First-principles data

## Fe1 Mn2 O24 P6 Ti3 in R3
r2SCAN+U results
electron DOS mass m_de: 15 m0
effective conduction band density of states (300 K): 1.4e+21 cm^-3
E(next same-spin CB) − E(lowest CB): 0.09 eV
spin splitting between the conduction band edges: 0.01 eV
hole density-of-states effective mass: 18 m0
valence band effective density of states N_v at room temperature: 1.8e+21 cm^-3

## Ca2 Mo1 Np1 O6 in P2_1/c
r2SCAN+U results
electron DOS mass m_de: 10 m0
effective conduction band density of states (300 K): 8.4e+20 cm^-3
E(next same-spin CB) − E(lowest CB): 0.00 eV
spin splitting between the conduction band edges: 0.48 eV
m_h: 10 m0
hole density-of-states effective mass: 4.1 m0

## Ca1 Mn1 O6 Sr1 Ti1 in P4mm
r2SCAN+U results
electron DOS mass m_de: 1.3 m0
effective conduction band density of states (300 K): 3.8e+19 cm^-3
E(next same-spin CB) − E(lowest CB): 1.01 eV
m_h: 1.6 m0
hole density-of-states effective mass: 3.0 m0
valence band effective density of states N_v at room temperature: 1.3e+20 cm^-3

## CmPoCl in Pnma
r2SCAN+rVV10 results
electron DOS mass m_de: 0.67 m0
effective conduction band density of states (300 K): 1.4e+19 cm^-3
E(next same-spin CB) − E(lowest CB): 0.24 eV
m_h: 0.94 m0
hole density-of-states effective mass: 1.2 m0
valence band effective density of states N_v at room temperature: 3.2e+19 cm^-3

## Cs1 N2 Pa1 in R-3m
r2SCAN meta-GGA results
electron DOS mass m_de: 1.6 m0
effective conduction band density of states (300 K): 5e+19 cm^-3
CB1–CB2 separation: 1.14 eV
m_h: 0.85 m0
hole density-of-states effective mass: 3.0 m0
valence band effective density of states N_v at room temperature: 1.3e+20 cm^-3

## Nb3O7F in Cm
r2SCAN meta-GGA results
electron DOS mass m_de: 1.5 m0
effective conduction band density of states (300 K): 4.5e+19 cm^-3
CB1–CB2 separation: 0.11 eV
m_h: 2.1 m0
hole density-of-states effective mass: 3.6 m0
valence band effective density of states N_v at room temperature: 1.7e+20 cm^-3

## Li3 Sb1 Se4 in I-42m
r2SCAN+rVV10 results
electron DOS mass m_de: 1.3 m0
effective conduction band density of states (300 K): 3.6e+19 cm^-3
CB1–CB2 separation: 1.09 eV
m_h: 1.2 m0
hole density-of-states effective mass: 2.7 m0
valence band effective density of states N_v at room temperature: 1.1e+20 cm^-3

## Ca2 Mo1 Na3 O6 in C2/m
r2SCAN+U results
electron DOS mass m_de: 9.0 m0
effective conduction band density of states (300 K): 6.7e+20 cm^-3
E(next same-spin CB) − E(lowest CB): 0.01 eV
m_h: 47 m0
hole density-of-states effective mass: 24 m0
valence band effective density of states N_v at room temperature: 2.9e+21 cm^-3

## As1 P2 Sr2 Zn2 in C2/m
r2SCAN meta-GGA results
electron DOS mass m_de: 1.2 m0
effective conduction band density of states (300 K): 3.5e+19 cm^-3
CB1–CB2 separation: 0.16 eV
m_h: 0.44 m0
hole density-of-states effective mass: 1.2 m0
valence band effective density of states N_v at room temperature: 3.2e+19 cm^-3

## Ga1 O4 Tl1 Zn1 in R3m
r2SCAN meta-GGA results
electron DOS mass m_de: 0.18 m0
effective conduction band density of states (300 K): 2e+18 cm^-3
CB1–CB2 separation: 3.30 eV
m_h: 2.6 m0
hole density-of-states effective mass: 6.2 m0
valence band effective density of states N_v at room temperature: 3.9e+20 cm^-3

## P1 Sb3 Sr6 in P2_1/c
r2SCAN+rVV10 results
electron DOS mass m_de: 0.23 m0
effective conduction band density of states (300 K): 2.8e+18 cm^-3
CB1–CB2 separation: 0.15 eV
m_h: 2.1 m0
hole density-of-states effective mass: 2.2 m0
valence band effective density of states N_v at room temperature: 8.2e+19 cm^-3

## CsH in Cmcm
r2SCAN+rVV10 results
electron DOS mass m_de: 0.71 m0
effective conduction band density of states (300 K): 1.5e+19 cm^-3
CB1–CB2 separation: 0.67 eV
m_h: 0.91 m0
hole density-of-states effective mass: 1.7 m0
valence band effective density of states N_v at room temperature: 5.6e+19 cm^-3